r2SCAN+U+rVV10 run on KCu4Cl7 [Pmn21] finished: electric field gradient Vzz at K = -0.35 ×10²¹ V/m², asymmetry parameter η of the K EFG tensor = 0.44, size of the K NMR quadrupolar coupling CQ = 0.516 MHz, highest K NQR frequency = 0.266 MHz
r2SCAN meta-GGA run on Sr2YTaO6 [P21/c] finished: electric field gradient Vzz at Sr = -4.70 ×10²¹ V/m², asymmetry parameter η of the Sr EFG tensor = 0.28, size of the Sr NMR quadrupolar coupling CQ = 34.7 MHz, highest Sr NQR frequency = 5.74 MHz, electric field gradient Vzz at Y = 1.50 ×10²¹ V/m², asymmetry parameter η of the Y EFG tensor = 0.11
r2SCAN meta-GGA run on Ta2NiB2 [P4/mbm] finished: electric field gradient Vzz at Ta = 10.7 ×10²¹ V/m², asymmetry parameter η of the Ta EFG tensor = 0.99, size of the Ta NMR quadrupolar coupling CQ = 821 MHz, highest Ta NQR frequency = 157 MHz, electric field gradient Vzz at Ni = -2.56 ×10²¹ V/m², asymmetry parameter η of the Ni EFG tensor = 0.00
r2SCAN meta-GGA run on DyNi3Al9 [R32] finished: electric field gradient Vzz at Ni = 0.77 ×10²¹ V/m², asymmetry parameter η of the Ni EFG tensor = 0.35, size of the Ni NMR quadrupolar coupling CQ = 3.01 MHz, highest Ni NQR frequency = 1.54 MHz